Calculated properties

r2SCAN+rVV10 run on Fd-3m germanium(110) covered by P-43m copper tantalum sulfide (110) finished: smallest cross-interface atomic separation = 2.35 angstrom
r2SCAN+rVV10 run on Ba2ScGaS5 [Cmc21] finished: nearest-neighbour Ga–S distance = 2.22 angstrom, nearest-neighbour Sc–S distance = 2.45 angstrom, nearest-neighbour Ba–S distance = 3.09 angstrom
r2SCAN+rVV10 run on TlHgCl3 [Pnma] finished: elastic stiffness constant C11 = 22.5 GPa, elastic stiffness constant C12 = 15.1 GPa, elastic stiffness constant C13 = 18.9 GPa, elastic stiffness constant C22 = 23.8 GPa, elastic stiffness constant C23 = 20.7 GPa, elastic stiffness constant C33 = 43.5 GPa
r2SCAN meta-GGA run on BaGeIrO6 [P312], at 600 K finished: frequency below which phonons contribute 50% of κL = 60 cm^-1, frequency below which phonons contribute 90% of κL = 173 cm^-1
r2SCAN meta-GGA run on (11-2) Pd13Ge2 surface [P-1], top layer Pd13Ge2, then Pd13Ge2 finished: work function = 5.03 eV
r2SCAN+rVV10 run on Nb3MnP4 [P-6m2] (remark: the magnetic order is undecided) finished: net magnetic moment μ = 0.46 μB/atom
r2SCAN+U run on BaCr(PO4)2 [C2/m] finished: absolute difference between majority- and minority-spin VBM energies = 0.43 eV, fully spin-polarised energy range at the bottom of the conduction band = 2.32 eV
rVV10 run on C24H15F6O8NS8 [P-1] finished: softest optical mode frequency at q = 0 (negative if unstable) = -926.6 cm^-1
r2SCAN+rVV10 run on 2H-SnS2 [P-3m1], temperature: 600 K finished: κL along a = 7.6 W/m-K, b-axis lattice thermal conductivity = 7.6 W/m-K, lattice thermal conductivity κl in the c direction = 1.1 W/m-K
WC+SOC run on Y6In2CN [P4/mmm] finished: calculated E_gap = 0.00 eV
r2SCAN meta-GGA run on MgNbAu2 [P4/mmm] finished: elastic stiffness constant C11 = 171 GPa, elastic stiffness constant C12 = 102 GPa, elastic stiffness constant C13 = 118 GPa, elastic stiffness constant C33 = 160 GPa, elastic stiffness constant C44 = 84.4 GPa, elastic stiffness constant C66 = 48.9 GPa
MACE-MPA-0 (machine-learned potential) run on Na2SiSe3 [P21/c] finished: average volume per atom = 26.5 Å³/atom